Calculated properties

* beta-Sn3N4: rSCAN unit cell volume (14 atoms) 232.8 Å³, volume per atom 16.63 Å³
* Ta3Mo3C5N in P2, no. 3: r2SCAN meta-GGA unit cell volume 129.6 Å³, number of atoms in the cell 12
* HfZrCu6 in R-3, no. 148: r2SCAN meta-GGA unit cell volume (hexagonal axes, 24 atoms) 339.8 Å³, volume per atom 14.16 Å³
* Cu2Se in Pn-3m, no. 224: PET-OMAD-S (machine-learned potential) unit cell volume 135.7 Å³, number of atoms in the cell 6